Computed values

monoclinic La4GeSeS2 (P2/m, No. 10) / r2SCAN+rVV10 / EF-referenced center of mass of the occupied Ge 4p partial DOS: -1.44 eV / 4p orbital population per Se atom (occupied states): 4.5 / EF-referenced center of mass of the occupied Se 4p partial DOS: -4.13 eV / 3p orbital population per S atom (occupied states): 4.5 / EF-referenced center of mass of the occupied S 3p partial DOS: -4.42 eV
rhombohedral La8SiBi3Te4 (R-3m, No. 166) / r2SCAN+rVV10 / EF-referenced center of mass of the occupied Te 5p partial DOS: -3.74 eV